First-principles data

## AgNa4Cl5 in I4/m
r²SCAN+rVV10 results
conventional cell volume: 427.6 Å³
number of atoms in the cell: 20